Calculated properties

Compound, Space group, Functional, Result
cubic Ru2HfSi, Fm-3m, r²SCAN, mean Bader basin volume (Ru) 16.9 Å³; mean Bader basin volume (Hf) 11.4 Å³; mean Bader basin volume (Si) 12.9 Å³
orthorhombic BaYAg10, Pmmm, r²SCAN, mean Bader basin volume (Ba) 27.0 Å³; mean Bader basin volume (Y) 18.6 Å³; mean Bader basin volume (Ag) 21.2 Å³
Sc(NH3)Cl3, P-1, r²SCAN+rVV10, mean Bader basin volume (Sc) 9.5 Å³; mean Bader basin volume (N) 16.6 Å³; mean Bader basin volume (H) 3.7 Å³; mean Bader basin volume (Cl) 31.7 Å³
trigonal Cs6Po2O, P-3m1, r²SCAN+rVV10, mean Bader basin volume (Cs) 39.3 Å³; mean Bader basin volume (Po) 65.1 Å³; mean Bader basin volume (O) 19.0 Å³
triclinic C11H6O4, P-1, r²SCAN+rVV10, mean Bader basin volume (C) 8.8 Å³; mean Bader basin volume (H) 5.8 Å³; mean Bader basin volume (O) 16.3 Å³
Mg3Pd6Cu, P21/m, r²SCAN, mean Bader basin volume (Mg) 5.4 Å³; mean Bader basin volume (Pd) 20.3 Å³; mean Bader basin volume (Cu) 12.0 Å³
cubic Fe3Ir4Al8, Pm-3m, r²SCAN, mean Bader basin volume (Fe) 14.2 Å³; mean Bader basin volume (Ir) 29.6 Å³; mean Bader basin volume (Al) 5.0 Å³
triclinic C10H8N4O2, P-1, r²SCAN+rVV10, mean Bader basin volume (C) 10.3 Å³; mean Bader basin volume (H) 6.1 Å³; mean Bader basin volume (O) 15.9 Å³; mean Bader basin volume (N) 11.9 Å³
Al, Im-3m, r²SCAN, mean Bader basin volume (Al) 16.2 Å³
tetragonal Pd7ZnSb2As2, I4/mmm, r²SCAN, mean Bader basin volume (Pd) 17.7 Å³; mean Bader basin volume (Zn) 11.5 Å³; mean Bader basin volume (Sb) 24.4 Å³; mean Bader basin volume (As) 20.5 Å³
tetragonal Y2RuPt, P4/mmm, r²SCAN, mean Bader basin volume (Y) 14.3 Å³; mean Bader basin volume (Ru) 25.4 Å³; mean Bader basin volume (Pt) 27.1 Å³
monoclinic NaV(AsO4)(CO3), P2_1, r²SCAN+U, mean Bader basin volume (Na) 9.4 Å³; mean Bader basin volume (V) 7.1 Å³; mean Bader basin volume (C) 3.5 Å³; mean Bader basin volume (As) 7.7 Å³; mean Bader basin volume (O) 16.4 Å³